DFT results

hafnium tin sulfide (Hf3Sn2S8) [C2/m, monoclinic] was studied in r²SCAN shifted to the HSE06 gap, where its refractive index at 589 nm at 4° to the c axis equals 3.60, its real part of the refractive index for E ∥ b at 589 nm equals 3.59 and its index of refraction at 589 nm approximately perpendicular to the bc-plane equals 4.02.

Within HSE06, F-43m AlAs(110) on P-4m2 InGaP2(112) [zincblende (110)], fit 4 (remark: this method missed its lab check) is found to have a valence band lineup (AlAs measured from InGaP2) of -0.13 eV and a conduction band lineup (AlAs measured from InGaP2) of 0.05 eV.

Within PBEsol, ErAgTe2 [P-421m] (at 1 GPa) (remark: doubtful) is found to have a DOS within ~0.2 eV of EF of 1.659 states/eV per atom.

Within r2SCAN, TaPd8Au2 intermetallic [C2/m, monoclinic] is found to have a Ta 5d electron count per atom (filled states) of 3.5, a centre of gravity of the occupied Ta 5d states with respect to the Fermi energy of -3.61 eV, a Pd 4d electron count per atom (filled states) of 9.3, a centre of gravity of the occupied Pd 4d states with respect to the Fermi energy of -2.84 eV, an Au 5d electron count per atom (filled states) of 9.7 and a centre of gravity of the occupied Au 5d states with respect to the Fermi energy of -4.22 eV.

Zr4NiGa intermetallic [I422, tetragonal] was studied in r2SCAN, where its atomic volume equals 19.3 A^3/atom.

Cd3Al2Se6 [R3] was studied in evGW@r²SCAN, where its calculated electronic band gap equals 2.97 eV.

Within r2SCAN, rhenium manganese silicide (Re4MnSi2) [C2/c, monoclinic] (spin polarization neglected) is found to have a density of 15.46 g/cc, a cohesive energy (E_coh) of 6.17 eV per atom and a density of states at the Fermi level of 0.706 per eV per atom.

Within r²SCAN + spin-orbit coupling, rubidium potassium platinum selenide (RbKPtSe2) [Imm2, orthorhombic] is found to have an Eg (r2SCAN+SOC) of 1.25 eV.

CdSe(110) (F-43m)/AlInAs2(100) (P-4m2) [zincblende (110)], lattice match 3 was studied in r²SCAN+rVV10 with dielectric-dependent hybrid r²SCAN band edges (remark: this method missed its lab check), where its valence band lineup (CdSe measured from AlInAs2) equals -0.89 eV and its conduction band lineup (CdSe measured from AlInAs2) equals -0.73 eV.

Within r2SCAN, La4CoNi3 intermetallic [Pmm2, orthorhombic] is found to have an unscreened plasma frequency of 2.88 eV, an rms band velocity at the Fermi level of 3.16 ×10⁵ m/s, a ρ0 × λ of 20.4 ×10⁻¹⁶ Ω m², a plasma frequency along the direction where it is lowest of 2.07 eV, a plasma frequency along the direction where it is highest of 3.29 eV and a ρλ along the most favorable axis of 16.4 ×10⁻¹⁶ Ω m².

Within r2SCAN, Er7Os4Ag3 [P4/mmm] is found to have an atomic volume of 20.6 A^3/atom.

hexagonal delafossite copper scandium oxide was studied in r2SCAN, where its net magnetic moment μ equals 0.00 μB/atom.